- Mo2CoPt (space group Pmmm): DFT (r2SCAN) E_above_hull 65 meV/atom, cohesion energy 5.53 eV per atom, DOS at EF 0.47 per eV per atom, unrenormalized Sommerfeld coefficient γ0 4.44 mJ/(mol K²), crystallographic density Dx 13.01 g/cm³, ΔHf (incl. SOC) -0.109 eV per atom
- Cu2AgAu9 (space group P4/mmm): DFT (r2SCAN) E_above_hull 14 meV/atom, cohesion energy 3.49 eV per atom, DOS at EF 0.28 per eV per atom, unrenormalized Sommerfeld coefficient γ0 7.8 mJ/(mol K²), crystallographic density Dx 16.78 g/cm³, ΔHf (incl. SOC) -0.038 eV per atom
- ScTi5Ru6 (space group Immm): DFT (r2SCAN) E_above_hull 4 meV/atom, cohesion energy 6.24 eV per atom, DOS at EF 0.23 per eV per atom, unrenormalized Sommerfeld coefficient γ0 6.6 mJ/(mol K²), crystallographic density Dx 8.38 g/cm³
- La5Ti5O17 (space group Pnnm): r2SCAN+U E_above_hull 9 meV/atom, DOS at EF 0.07 per eV per atom, unrenormalized Sommerfeld coefficient γ0 4.3 mJ/(mol K²), crystallographic density Dx 5.86 g/cm³
- Ba3InTc2O9 (space group P6_3/mmc): DFT (r2SCAN) E_above_hull 9 meV/atom, cohesion energy 5.48 eV per atom, DOS at EF 0.41 per eV per atom, unrenormalized Sommerfeld coefficient γ0 14.5 mJ/(mol K²), crystallographic density Dx 6.80 g/cm³
- Sc2AlGe2 (space group Immm): DFT (r2SCAN) E_above_hull 24 meV/atom, cohesion energy 4.60 eV per atom, DOS at EF 0.47 per eV per atom, unrenormalized Sommerfeld coefficient γ0 5.60 mJ/(mol K²), crystallographic density Dx 4.72 g/cm³
- KYCu2P2 (space group P-3m1): DFT (r2SCAN) E_above_hull 0.0 meV/atom, cohesion energy 4.12 eV per atom, DOS at EF 0.17 per eV per atom, unrenormalized Sommerfeld coefficient γ0 2.40 mJ/(mol K²), crystallographic density Dx 4.37 g/cm³
- Ta3Nb4Mo (space group P4/mmm): DFT (r2SCAN) E_above_hull 33 meV/atom, cohesion energy 6.93 eV per atom, DOS at EF 1.19 per eV per atom, unrenormalized Sommerfeld coefficient γ0 22.32 mJ/(mol K²), crystallographic density Dx 11.85 g/cm³, ΔHf (incl. SOC) -0.032 eV per atom